DFT results

| crystal | symmetry | theory | ωp [eV] | rms electron group velocity at EF [×10⁵ m/s] | product of resistivity and mean free path [×10⁻¹⁶ Ω m²] | lowest Drude plasma frequency [eV] | maximum Drude plasma frequency [eV] | product of resistivity and electron mean free path along the most favourable axis [×10⁻¹⁶ Ω m²] |
|---|---|---|---|---|---|---|---|---|
| Ca8Ga2Al | C2/m | DFT (r2SCAN) | 1.63 | 3.39 | 65.7 | 1.04 | 2.12 | 39.9 |
| monoclinic Zn3Pt2Ca2 | C2/m | DFT (r2SCAN) | 4.59 | 5.90 | 14.8 | 3.71 | 5.06 | 12.3 |